Calculations on Zr₂Mn₂Sn (Cmmm) with r2SCAN yield a volume of the conventional unit cell (Z = 2) of 194.3 Å³ and a volume per atom of 19.43 Å³.

Calculations on Ba₂CN₂BrCl (Cm) with HSE06 yield a volume of the conventional unit cell of 364.8 Å³, a number of atoms in the cell of 14 and a volume per atom of 26.06 Å³.

With PET-OMat-S+D3(BJ) (machine-learned potential), we obtain for Al₃GaS₆ (P1) a volume of the conventional unit cell of 210.2 Å³ and a number of formula units Z of 1.

With r2SCAN+U, we obtain for Li4FeW3O12 (P2) a volume of the conventional unit cell (20 atoms) of 217.4 Å³.

Calculations on LiNbCoAl (F-43m) with r2SCAN yield a volume of the conventional unit cell (16 atoms) of 207.3 Å³.

With r2SCAN, we obtain for LiNb₃In₂ (P4/mmm) a volume of the conventional unit cell of 113.1 Å³ and a number of atoms in the cell of 6.

Calculations on CsCmSe₂ (R-3m) with r2SCAN+rVV10 yield a volume of the conventional unit cell (hexagonal axes) of 399.7 Å³ and a number of atoms in the cell of 12.

With r2SCAN, we obtain for full-Heusler Fe₂TiSi a volume of the conventional unit cell of 179.8 Å³ and a number of atoms in the cell of 16.

Calculations on NaSbSe₂ (P-1) with r2SCAN yield a volume of the conventional unit cell (12 atoms) of 317.8 Å³.

With EAM (force field), we obtain for Ti₃Co (C2/m) a volume of the conventional unit cell (8 atoms) of 128.6 Å³.

With HSE06, we obtain for KGdS₂ (R-3m) a volume of the conventional unit cell (hexagonal axes, Z = 3) of 319.6 Å³.

With r2SCAN, we obtain for Sc₃InS₆ (R3) a volume of the conventional unit cell (hexagonal axes, Z = 3) of 644.1 Å³.

With r2SCAN, we obtain for RbSrCl3 (Pnma) a volume of the conventional unit cell of 670.6 Å³, a number of atoms in the cell of 20 and a volume per atom of 33.53 Å³.

With MACE-MPA-0 (machine-learned potential), we obtain for ZrMnZn₄ (F-43m) a volume of the conventional unit cell (24 atoms) of 373.1 Å³.

With r2SCAN+rVV10, we obtain for Cs₅SnBi₂P (Pnma) a volume of the conventional unit cell (36 atoms) of 1628 Å³.

With PBEsol, we obtain for LaSc₂In₃Te₆ (Cm) a volume of the conventional unit cell (Z = 2) of 753.6 Å³.

Calculations on Ti₆BAs₂ (P-62m) with r2SCAN yield a volume of the conventional unit cell (Z = 1) of 133.0 Å³.

With r2SCAN, we obtain for In₄PAsBiSb (Pm) a volume of the conventional unit cell of 253.8 Å³, a number of formula units Z of 1 and a volume per atom of 31.73 Å³.

Calculations on Ag2GeTe3 (Imm2) with HSE06 yield a volume of the conventional unit cell of 378.6 Å³ and a number of formula units Z of 2.

With PBEsol, we obtain for MgHgSe2 (P3m1) a volume of the conventional unit cell of 109.6 Å³ and a number of formula units Z of 1.

Calculations on Si₂P₂Se (Cmc2₁) with r2SCAN yield a volume of the conventional unit cell of 427.4 Å³, a number of formula units Z of 4 and a volume per atom of 21.37 Å³.

Calculations on YInTe2 (R-3m) with r2SCAN yield a volume of the conventional unit cell (hexagonal axes) of 409.1 Å³, a number of formula units Z of 3 and a volume per atom of 34.09 Å³.

Calculations on hcp Pb (P63/mmc) with N12 yield a volume of the conventional unit cell (2 atoms) of 60.77 Å³.

With PBE, we obtain for HfZr₂N₃ (I4/mmm) a volume of the conventional unit cell (Z = 2) of 143.8 Å³.

With LDA+SOC, we obtain for SrCaSb (I4/mmm) a volume of the conventional unit cell (12 atoms) of 382.3 Å³ and a volume per atom of 31.86 Å³.

With HISS, we obtain for B1 lead sulphide a volume of the conventional unit cell of 210.7 Å³ and a number of atoms in the cell of 8.

Calculations on Ca₂ScTaO₆ (I4/m) with BEEF-vdW yield a volume of the conventional unit cell of 255.6 Å³ and a number of atoms in the cell of 20.

Calculations on SrNiCu (P-6m2) with r2SCAN yield a volume of the conventional unit cell of 62.46 Å³ and a number of atoms in the cell of 3.

With PBEsol, we obtain for YPd₂P₂ (P4/mmm) a volume of the conventional unit cell of 80.82 Å³ and a number of atoms in the cell of 5.

With r2SCAN+SOC, we obtain for CsCdTlCl₆ (P312) a volume of the conventional unit cell (9 atoms) of 314.0 Å³.

Calculations on HfZrTiSiO8 (Imm2) with PBEsol yield a volume of the conventional unit cell (24 atoms) of 258.8 Å³.

Calculations on Hf₂InAl (I-4m2) with rev-vdW-DF2 yield a volume of the conventional unit cell of 164.5 Å³, a number of formula units Z of 2 and a volume per atom of 20.56 Å³.